| Crystal | Space group | Functional | Remark | Result |
|---|---|---|---|---|
| Pb3S2Te | Cmmm, #65 | PET-OMat-S (machine-learned potential) | - | volume of the conventional unit cell (24 atoms) 721.7 Å³ |
| Ni2Pt4Si3 | Amm2, #38 | PET-OMat-S (machine-learned potential) | - | volume of the conventional unit cell (Z = 2) 245.1 Å³ |
| Pb2TeS | R-3m, #166 | MACE-MPA-0 (machine-learned potential) | - | volume of the conventional unit cell (hexagonal axes) 375.4 Å³; number of formula units Z 3 |
| V2Al5Zn | Cmmm | MACE-MPA-0 (machine-learned potential) | - | volume of the conventional unit cell (16 atoms) 227.8 Å³ |
| CsTe2O6 | Fd-3m, #227 | MACE-MPA-0 (machine-learned potential) | - | volume of the conventional unit cell 1178 Å³; number of atoms in the cell 72 |
| Al2ZrSc2 | Cmcm, #63 | DFT (r2SCAN) | - | volume of the conventional unit cell 404.4 Å³; number of formula units Z 4 |
| AuCs2N3 | P4/mbm, #127 | r2SCAN+rVV10 | - | volume of the conventional unit cell (Z = 2) 316.2 Å³; volume per atom 26.35 Å³ |
| HgCd3Se4 | P-43m, #215 | OFR2 | - | volume of the conventional unit cell 227.4 Å³; number of formula units Z 1; volume per atom 28.43 Å³ |
| Al2In2NP3 | P3m1, #156 | hybrid DFT (HSE06) | - | volume of the conventional unit cell (8 atoms) 163.0 Å³; volume per atom 20.38 Å³ |
| CsCl3 | R-3m, #166 | hybrid DFT (HSE06) | - | volume of the conventional unit cell (hexagonal axes, 12 atoms) 409.5 Å³ |
| HfZnBi | I4/mmm | DFT (r2SCAN) | - | volume of the conventional unit cell 268.0 Å³; number of atoms in the cell 12; volume per atom 22.33 Å³ |
| La2PtTiS6 | Fm-3m | DFT (PBE) | - | volume of the conventional unit cell (Z = 4) 856.1 Å³ |
| L12 Cu3Ag | Pm-3m | DFT (r2SCAN) | - | volume of the conventional unit cell (Z = 1) 51.88 Å³; volume per atom 12.97 Å³ |
| SnPtSe | P2_13, #198 | DFT (PBE) | - | volume of the conventional unit cell (Z = 4) 258.0 Å³ |
| CaIr2Al4 | Pnma | DFT (r2SCAN) | - | volume of the conventional unit cell (28 atoms) 485.0 Å³ |
| Au2PtO5 | Cmmm, #65 | DFT (r2SCAN) | - | volume of the conventional unit cell 445.4 Å³; number of atoms in the cell 32 |
| Th4AsP3 | Im-3m | PET-MAD-S 1.6 (machine-learned potential) | - | volume of the conventional unit cell 367.1 Å³; number of atoms in the cell 16 |
| GaSb (gallium antimonide) | - | DFT (LDA) | - | volume of the conventional unit cell 221.0 Å³; number of atoms in the cell 8; volume per atom 27.62 Å³ |
| Mo3WS8 | Imm2, #44 | GFN1-xTB (tight binding) | doubtful: it relaxed to a cell whose proportions differ from the given one's by over 8% | volume of the conventional unit cell 421.7 Å³; number of formula units Z 2; volume per atom 17.57 Å³ |
| Na2Li9Ti19WB48 | P6mm | DFT (r2SCAN) | - | volume of the conventional unit cell 800.3 Å³; number of atoms in the cell 79; volume per atom 10.13 Å³ |
| KCsH2Br4 | I422, #97 | PET-MAD-S 1.6 (machine-learned potential) | - | volume of the conventional unit cell 508.1 Å³; number of formula units Z 2 |
| In3Ni2Ag4Au3 | P3m1, #156 | SevenNet-l3i5 (machine-learned potential) | - | volume of the conventional unit cell (Z = 1) 218.6 Å³ |
| IrRuV | Cmcm, #63 | DFT (r2SCAN) | - | volume of the conventional unit cell (Z = 4) 163.2 Å³; volume per atom 13.60 Å³ |
| TiK2H5 | P4/mmm, #123 | DFT (PBEsol) | - | volume of the conventional unit cell (8 atoms) 136.8 Å³; volume per atom 17.10 Å³ |